DFT results

Formula	Method	Result
2D heterostructure ZrSeS/PtSe2	HSE06 with r2SCAN's spin-orbit shift	calculated band gap of PtSe2 1.741 eV; calculated band gap of ZrSeS 1.376 eV
2D heterostructure CdPSe3/PtSe2	HSE06 with r2SCAN's spin-orbit shift	calculated band gap of PtSe2 1.741 eV; calculated band gap of CdPSe3 2.368 eV
PtSSe on Mo0.75W0.25Se2	HSE06 with r2SCAN's spin-orbit shift	calculated band gap of Mo0.75W0.25Se2 1.776 eV; calculated band gap of PtSSe 2.111 eV
2D heterostructure ZrS3/WSe2	HSE06 with r2SCAN's spin-orbit shift	calculated band gap of WSe2 1.720 eV; calculated band gap of ZrS3 2.013 eV
2D heterostructure MoTe2/GeSe	HSE06 with r2SCAN's spin-orbit shift	calculated band gap of GeSe 1.819 eV; calculated band gap of MoTe2 1.367 eV